Calculated properties

crystal	symmetry	theory	unit-cell volume (9 atoms) [Å³]
BaMgVF6	P312	r²SCAN+U	140.6